{"compound": "Ba-Mg-Zn compound BaMg4Zn4", "space_group": "P42/nmc", "method": "DFT-r2SCAN", "abs. cross section per particle volume (small sphere in water, 400–700 nm) [μm²/μm³]": 15, "abs. cross section per particle volume (small sphere in water, 700–1350 nm) [μm²/μm³]": 4.1}
{"compound": "calcium tin selenide CaSnSe2", "space_group": "R-3m", "method": "r²SCAN+rVV10", "atomic volume [Å^3/atom]": 26.8}
{"compound": "magnesium silicide Mg9Si5", "space_group": "R32", "method": "DFT-r2SCAN", "energy above the ground-state hull [meV/atom]": 81, "atomisation energy per atom [eV atom⁻¹]": 2.88, "mass density [g/cm^3]": 2.19}
{"compound": "lithium copper cadmium fluoride LiCuCdF6", "space_group": "P-31c", "method": "DFT-r2SCAN", "electric field gradient Vzz at Li [×10²¹ V/m²]": -0.016, "lithium electric field gradient (EFG) asymmetry parameter": 0.00, "absolute value of eQV_zz/h at the lithium nucleus [MHz]": 0.016, "highest ν_NQR(Li) [MHz]": 0.008, "electric field gradient Vzz at Cu [×10²¹ V/m²]": -0.032, "copper electric field gradient (EFG) asymmetry parameter": 0.00}
{"compound": "calcium iridium palladium arsenide Ca2IrPd3As4", "space_group": "P-4m2", "method": "DFT-r2SCAN", "calculated VBM–CBM gap [eV]": 0.00}
{"compound": "ordered In0.4Al0.6P", "space_group": "I-4m2", "method": "vdW-DF3-opt2", "min. optical phonon freq. at Γ (imag. as negative) [cm^-1]": 54.75}
{"compound": "Au-In-Ga compound AuInGa2", "space_group": "P21/m", "method": "DFT-r2SCAN", "interband contribution to ε2 at 0.5 eV": 58, "interband contribution to ε2 at 0.75 eV": 68, "interband contribution to ε2 at 1 eV": 72, "interband contribution to ε2 at 1.25 eV": 60, "interband contribution to ε2 at 1.5 eV": 47, "interband contribution to ε2 at 2 eV": 32}
{"compound": "M-type LuTaO4", "system": "Ta_Lu center", "method": "DFT-HSE06", "(2+/1+) CTL above the VBM [eV]": 3.91, "(2+/1+) CTL below the CBM [eV]": 1.81}
{"compound": "Nd2O2S", "space_group": "P-3m1", "method": "DFT-r2SCAN", "ωLO,max [cm^-1]": 533}
{"compound": "Hf8C4N", "space_group": "R-3m", "method": "DFT-r2SCAN", "average QTAIM atomic volume of Hf [Å³]": 15.7, "average QTAIM atomic volume of C [Å³]": 14.1, "average QTAIM atomic volume of N [Å³]": 12.8}
{"compound": "sodium cadmium uranium telluride Na2CdUTe4", "space_group": "P2/m", "method": "r²SCAN+rVV10", "shortest Cd–Te bond length [angstrom]": 3.02, "shortest U–Te bond length [angstrom]": 3.06, "shortest Na–Te bond length [angstrom]": 3.15}
{"compound": "manganese cobalt zinc carbide Mn2Co4Zn2C", "space_group": "I4/mmm", "method": "DFT-r2SCAN", "Mn local moment [μB]": 2.72, "Co local moment [μB]": 1.37, "Zn local moment [μB]": -0.08, "C local moment [μB]": -0.26}
{"compound": "strontium platinum silicide SrPtSi", "space_group": "P213", "method": "DFT-r2SCAN", "G-modulus [GPa]": 29.9, "Young's modulus E [GPa]": 80.6, "Poisson's ratio ν": 0.35, "mass density [g/cm^3]": 7.48, "bulk modulus [GPa]": 87.5, "elastic anisotropy (universal index)": 0.45}
{"compound": "Sr4Ag9In13", "space_group": "P-6m2", "method": "DFT-r2SCAN", "atomic volume [Å^3/atom]": 24.6}
{"compound": "C24H20N2O12", "space_group": "P-1", "method": "r²SCAN+rVV10", "per-atom electron population of the occupied N(2p) states": 4.0, "normalized first moment of the occupied N 2p projected density of states about the VBM [eV]": -7.10}
{"compound": "copper iron oxide CuFeO2", "space_group": "R-3m", "method": "r²SCAN+U", "G-modulus [GPa]": 49, "Young's modulus E [GPa]": 134}
{"compound": "hafnium iron cobalt boride HfFeCoB2", "space_group": "I-4m2", "method": "DFT-r2SCAN", "R(450 nm) [%]": 52, "R(550 nm) [%]": 53, "R(633 nm) [%]": 56, "R(650 nm) [%]": 56}
{"compound": "gamma-GaSe", "system": "B_Ga center (site 2 of 2), substituted fraction x = 1/14", "method": "HSE06+D3", "unit cell dimension a [angstrom]": 3.719, "c-axis length [angstrom]": 24.38, "⟨d⟩ from the doped site to its 4 NNs [angstrom]": 2.112, "change in cell volume per atom [%]": -3.514}
{"compound": "rubidium tin oxide Rb4SnO4", "space_group": "P-1", "method": "DFT-r2SCAN", "remark": "without LO-TO splitting", "ω_max(Γ) [cm^-1]": 635}
{"compound": "1L-PdSe2 on an IrO2(110) electrode", "method": "r²SCAN+rVV10", "work of separation without relaxation [J m⁻²]": 0.957, "vertical separation dz at the interface [angstrom]": 1.74, "contact work function [eV]": 6.04, "sheet-induced vacuum level shift [eV]": -0.959}
{"compound": "tungsten ruthenium gallium boride W2Ru5GaB2", "space_group": "P4/mbm", "method": "DFT-r2SCAN", "unscreened free-electron (Drude) plasma energy [eV]": 3.33, "minimum principal-axis bare plasma energy ħω_p,min [eV]": 1.30, "opaque-surface solar absorptance α_sol [%]": 44, "visible transmittance T_vis at a film thickness of 10 nm [%]": 16, "width of the energy range where the principal components of Re ε differ in sign [eV]": 0.00, "⟨ε2^inter⟩ (800–2500 nm)": 26}
{"compound": "hexagonal GdCl3", "experiment": "density = 4.52 g/cm³", "method": "DFT-r2SCAN", "energy above the ground-state hull [meV/atom]": 0.0, "atomisation energy per atom [eV atom⁻¹]": 4.58, "mass density [g/cm^3]": 4.46}
{"compound": "Pd-Ag-Ga compound PdAgGa3", "space_group": "C2/m", "method": "DFT-r2SCAN", "formation enthalpy [eV atom⁻¹]": -0.18}
{"compound": "Sr-Rh-Pt compound Sr6RhPt2", "space_group": "P-31m", "method": "DFT-r2SCAN", "⟨ε2^inter⟩ (800–2500 nm)": 24}